r2SCAN run on PtCu2Ga2 (C2/m) finished: Pt 5d partial density of states at the Fermi level per eV per Pt atom = 0.19, Cu 3d partial density of states at the Fermi level per eV per Cu atom = 0.093, Ga 4s partial density of states at the Fermi level per eV per Ga atom = 0.054, Ga 4p partial density of states at the Fermi level per eV per Ga atom = 0.32
r2SCAN run on YFeBN (P4/nmm) finished: Y 4d partial density of states at the Fermi level per eV per Y atom = 0.30, Fe 3d partial density of states at the Fermi level per eV per Fe atom = 0.63, B 2p partial density of states at the Fermi level per eV per B atom = 0.38, N 2p partial density of states at the Fermi level per eV per N atom = 0.18
r2SCAN run on Cu2NiAl (Pmmn) finished: Cu 3d partial density of states at the Fermi level per eV per Cu atom = 0.10, Ni 3d partial density of states at the Fermi level per eV per Ni atom = 0.53, Al 3p partial density of states at the Fermi level per eV per Al atom = 0.37
r2SCAN+rVV10 run on Ni2SbTe (P-3m1) finished: Ni 3d partial density of states at the Fermi level per eV per Ni atom = 0.58, Sb 5s partial density of states at the Fermi level per eV per Sb atom = 0.065, Sb 5p partial density of states at the Fermi level per eV per Sb atom = 0.27, Te 5s partial density of states at the Fermi level per eV per Te atom = 0.015, Te 5p partial density of states at the Fermi level per eV per Te atom = 0.63
r2SCAN run on Ca2MgZn3Ge4 (P-4m2) finished: Ca 3d partial density of states at the Fermi level per eV per Ca atom = 0.14, Zn 3d partial density of states at the Fermi level per eV per Zn atom = 0.013, Ge 4s partial density of states at the Fermi level per eV per Ge atom = 0.038, Ge 4p partial density of states at the Fermi level per eV per Ge atom = 0.35
r2SCAN run on HfCoPd2 (P4/mmm) finished: Hf 5d partial density of states at the Fermi level per eV per Hf atom = 0.17, Co 3d partial density of states at the Fermi level per eV per Co atom = 0.66, Pd 4d partial density of states at the Fermi level per eV per Pd atom = 0.13
r2SCAN run on Zn2SrGe2 (I4/mmm) finished: Sr 4d partial density of states at the Fermi level per eV per Sr atom = 0.14, Zn 3d partial density of states at the Fermi level per eV per Zn atom = 0.008, Ge 4s partial density of states at the Fermi level per eV per Ge atom = 0.029, Ge 4p partial density of states at the Fermi level per eV per Ge atom = 0.18
r2SCAN run on Rh2CaSi2 (I4/mmm) finished: Ca 3d partial density of states at the Fermi level per eV per Ca atom = 0.23, Rh 4d partial density of states at the Fermi level per eV per Rh atom = 0.25, Si 3p partial density of states at the Fermi level per eV per Si atom = 0.22
r2SCAN run on AuTbGe (P6_3mc) finished: Tb 5d partial density of states at the Fermi level per eV per Tb atom = 0.25, Au 5d partial density of states at the Fermi level per eV per Au atom = 0.031, Ge 4s partial density of states at the Fermi level per eV per Ge atom = 0.005, Ge 4p partial density of states at the Fermi level per eV per Ge atom = 0.051
r2SCAN+rVV10 run on IrRhRbSb2 (I-4m2) finished: Rh 4d partial density of states at the Fermi level per eV per Rh atom = 0.27, Ir 5d partial density of states at the Fermi level per eV per Ir atom = 0.29, Sb 5s partial density of states at the Fermi level per eV per Sb atom = 0.010, Sb 5p partial density of states at the Fermi level per eV per Sb atom = 0.34
r2SCAN run on Al2Au2U (P4/nmm) finished: U 6d partial density of states at the Fermi level per eV per U atom = 0.88, U 5f partial density of states at the Fermi level per eV per U atom = 1.09, Au 5d partial density of states at the Fermi level per eV per Au atom = 0.095, Al 3p partial density of states at the Fermi level per eV per Al atom = 0.34
r2SCAN run on FePd15Bi4 (P4/mmm) finished: Fe 3d partial density of states at the Fermi level per eV per Fe atom = 1.00, Pd 4d partial density of states at the Fermi level per eV per Pd atom = 0.38, Bi 6s partial density of states at the Fermi level per eV per Bi atom = 0.043, Bi 6p partial density of states at the Fermi level per eV per Bi atom = 0.69
r2SCAN+rVV10 run on SeBr2Cl3F6 (C2/m) finished: Se 4p partial density of states at the Fermi level per eV per Se atom = 0.00, Br 4p partial density of states at the Fermi level per eV per Br atom = 0.29, Cl 3p partial density of states at the Fermi level per eV per Cl atom = 0.21, F 2p partial density of states at the Fermi level per eV per F atom = 0.00
r2SCAN run on Mo15Ti (Cmmm) finished: Ti 3d partial density of states at the Fermi level per eV per Ti atom = 0.37, Mo 4d partial density of states at the Fermi level per eV per Mo atom = 0.42
r2SCAN run on Fe4Ni7Rh (P-1) finished: Fe 3d partial density of states at the Fermi level per eV per Fe atom = 0.59, Ni 3d partial density of states at the Fermi level per eV per Ni atom = 0.56, Rh 4d partial density of states at the Fermi level per eV per Rh atom = 0.46
r2SCAN run on Mo7W5 (P2/m) finished: W 5d partial density of states at the Fermi level per eV per W atom = 0.39, Mo 4d partial density of states at the Fermi level per eV per Mo atom = 0.47